Calculated properties

crystal, space group, functional, "E_inv (r2SCAN, negative for inverted bands) [eV]"
PoO2, P63/mmc, r²SCAN with spin-orbit coupling, -0.29